First-principles data

Formula & Symmetry & Theory & Result \\
\hline
SnRuPa & Pnma, No. 62 & r2SCAN meta-GGA & conventional cell volume (Z = 4) 265.2 Å³ \\
AuNiBa2As2 & P-6m2, No. 187 & DFT (PBEsol) & cell volume 150.3 Å³; number of formula units Z 1; volume per atom 25.05 Å³ \\
C10H6Te2 & P-1 & HSE06+D3 & unit cell volume (Z = 2) 473.8 Å³ \\
Ge2Nb4GaSiSb4 & I-42m & DFT (PBEsol) & unit cell volume (24 atoms) 442.8 Å³ \\
WMoTiSi3 & Amm2 & DFT (PBEsol) & unit cell volume (Z = 2) 169.0 Å³ \\
Al3GaNb2 & R-3m, No. 166 & r2SCAN meta-GGA & unit cell volume (hexagonal axes) 280.7 Å³; number of formula units Z 3 \\
BiGaZr2 & Amm2, No. 38 & PET-MAD-S 1.6 (machine-learned potential) & conventional cell volume (Z = 2) 176.9 Å³ \\
MgLi2B4 & R-3m, No. 166 & r2SCAN meta-GGA & unit cell volume (hexagonal axes) 231.0 Å³; number of atoms in the cell 21; volume per atom 11.00 Å³ \\